r2SCAN run on Lu5IrSb2 [I4/mcm] finished: unit cell volume = 804.5 Å³, number of atoms in the cell = 32, volume per atom = 25.14 Å³